First-principles data

Zr4ZnSi (space group P4/mcc)
functional: r2SCAN
Vzz at the Zr nucleus: 6.64 ×10²¹ V/m²
Zr quadrupolar asymmetry parameter ηQ: 0.03
size of the Zr NMR quadrupolar coupling CQ: 28.3 MHz
maximum zirconium nuclear quadrupole resonance (NQR) frequency: 8.48 MHz
Vzz at the Zn nucleus: 5.06 ×10²¹ V/m²
Zn quadrupolar asymmetry parameter ηQ: 0.00

Au6Zn3Ga (space group P21/m)
functional: r2SCAN
Vzz at the Ga nucleus: 6.70 ×10²¹ V/m²
Ga quadrupolar asymmetry parameter ηQ: 0.84
size of the Ga NMR quadrupolar coupling CQ: 27.7 MHz
maximum gallium nuclear quadrupole resonance (NQR) frequency: 15.4 MHz

Ag4ZnGa5 (space group C2/m)
functional: r2SCAN
Vzz at the Zn nucleus: -2.48 ×10²¹ V/m²
Zn quadrupolar asymmetry parameter ηQ: 0.12
size of the Zn NMR quadrupolar coupling CQ: 7.32 MHz
maximum zinc nuclear quadrupole resonance (NQR) frequency: 2.19 MHz

SrAl2O(BO3)2 (space group R-3c)
functional: r2SCAN
Vzz at the Sr nucleus: -4.30 ×10²¹ V/m²
Sr quadrupolar asymmetry parameter ηQ: 0.00
size of the Sr NMR quadrupolar coupling CQ: 31.7 MHz
maximum strontium nuclear quadrupole resonance (NQR) frequency: 5.28 MHz
Vzz at the Al nucleus: -3.00 ×10²¹ V/m²
Al quadrupolar asymmetry parameter ηQ: 0.00

CsH4F5 (space group I4_1/a)
functional: r2SCAN
Vzz at the Cs nucleus: 0.87 ×10²¹ V/m²
Cs quadrupolar asymmetry parameter ηQ: 0.00
size of the Cs NMR quadrupolar coupling CQ: 0.072 MHz
maximum cesium nuclear quadrupole resonance (NQR) frequency: 0.015 MHz
Vzz at the H nucleus: 2.91 ×10²¹ V/m²
H quadrupolar asymmetry parameter ηQ: 0.01

SrAgZnSn2 (space group I-4m2)
functional: r2SCAN
Vzz at the Sr nucleus: 1.44 ×10²¹ V/m²
Sr quadrupolar asymmetry parameter ηQ: 0.00
size of the Sr NMR quadrupolar coupling CQ: 10.6 MHz
maximum strontium nuclear quadrupole resonance (NQR) frequency: 1.77 MHz
Vzz at the Ag nucleus: -4.16 ×10²¹ V/m²
Ag quadrupolar asymmetry parameter ηQ: 0.00

Fe2Ti3Nb(PO4)6 (space group P1)
functional: r2SCAN+U
Vzz at the Nb nucleus: -10.7 ×10²¹ V/m²
Nb quadrupolar asymmetry parameter ηQ: 0.10
size of the Nb NMR quadrupolar coupling CQ: 83.1 MHz
maximum niobium nuclear quadrupole resonance (NQR) frequency: 13.8 MHz

Y2MgCo9 (space group R3m)
functional: r2SCAN
Vzz at the Mg nucleus: 0.14 ×10²¹ V/m²
Mg quadrupolar asymmetry parameter ηQ: 0.00
size of the Mg NMR quadrupolar coupling CQ: 0.671 MHz
maximum magnesium nuclear quadrupole resonance (NQR) frequency: 0.201 MHz

Ca2Zn2Al3 (space group C2/m)
functional: r2SCAN
Vzz at the Ca nucleus: 1.00 ×10²¹ V/m²
Ca quadrupolar asymmetry parameter ηQ: 0.66
size of the Ca NMR quadrupolar coupling CQ: 0.983 MHz
maximum calcium nuclear quadrupole resonance (NQR) frequency: 0.201 MHz
Vzz at the Zn nucleus: 2.89 ×10²¹ V/m²
Zn quadrupolar asymmetry parameter ηQ: 0.31

PbFe2Cl8 (space group C2/m)
functional: r2SCAN+U+rVV10
Vzz at the Pb nucleus: -12.0 ×10²¹ V/m²
Pb quadrupolar asymmetry parameter ηQ: 0.69
Vzz at the Fe nucleus: -4.49 ×10²¹ V/m²
Fe quadrupolar asymmetry parameter ηQ: 0.21

Ba4CoTa10O30 (space group Imm2)
functional: r2SCAN+U
Vzz at the Co nucleus: -3.53 ×10²¹ V/m²
Co quadrupolar asymmetry parameter ηQ: 0.14
size of the Co NMR quadrupolar coupling CQ: 35.8 MHz
maximum cobalt nuclear quadrupole resonance (NQR) frequency: 7.66 MHz

LiMnF4·H2O (space group Pnma)
functional: r2SCAN+U
Vzz at the H nucleus: 3.97 ×10²¹ V/m²
H quadrupolar asymmetry parameter ηQ: 0.11
size of the H NMR quadrupolar coupling CQ: 0.274 MHz
maximum hydrogen nuclear quadrupole resonance (NQR) frequency: 0.213 MHz